First-principles data

We ran r²SCAN on YRhIrGe2 [I-4m2] and found that its field gradient Vzz (Y) is -3.73 ×10²¹ V/m², its field gradient's asymmetry (Y) is 0.00, its field gradient Vzz (Rh) is -2.32 ×10²¹ V/m², its field gradient's asymmetry (Rh) is 0.00, its field gradient Vzz (Ge) is 3.40 ×10²¹ V/m² and its field gradient's asymmetry (Ge) is 0.41.